HSE06+SOC run on rhombohedral Bi2Te3 in R-3m finished: largest principal hole effective mass = 0.34 m_e, valence-band density-of-states effective mass = 0.62 m_e, 300 K effective density of valence-band states NV = 1.2e+19 cm^-3; vs measured: hole mass = 0.21 m_e (300 K)